First-principles data

At the LDA level, Heusler TiRu2Al shows a unit-cell volume (Z = 4) of 213.8 Å³. According to r2SCAN, Cr3ZnB [Cmcm] has a volume of the unit cell (20 atoms) of 226.2 Å³. At the LDA level, Ca4Mg4Sn3Ge [I4mm] shows a volume of the conventional unit cell of 608.2 Å³ and a number of formula units Z of 2. According to HSE06+D3(BJ), monoclinic LaSc2F3At6 [#8] has a volume of the unit cell (24 atoms) of 654.7 Å³. At the r2SCAN level, rhombohedral MnCrF6 [#148] shows a unit-cell volume (hexagonal axes, Z = 3) of 284.9 Å³. According to r2SCAN, Rb7Bi6ScHf2O18 [P-31m] has a cell volume V of 706.2 Å³ and a number of formula units Z of 1. At the HSE06 level, rhombohedral RbTaO3 [#160] shows a conventional cell volume (hexagonal axes) of 198.8 Å³, a number of formula units Z of 3 and a volume per atom of 13.25 Å³. According to SevenNet-l3i5 (machine-learned potential), orthorhombic Ti2Pd2SiGe [#31] has a unit-cell volume of 185.1 Å³ and a number of formula units Z of 2. According to MS0, tetragonal Hf2V [#129] has a unit-cell volume (Z = 2) of 112.6 Å³. According to HSE06, Ni7PtSn8 [P-3m1] has a volume of the conventional unit cell (Z = 1) of 277.4 Å³ and a volume per atom of 17.34 Å³. According to LDA, tetragonal LuPd2Si2 [#139] has a conventional cell volume (Z = 2) of 158.6 Å³. At the r2SCAN level, triclinic Cd2Re2O9 [#1] shows a unit cell volume (13 atoms) of 197.2 Å³.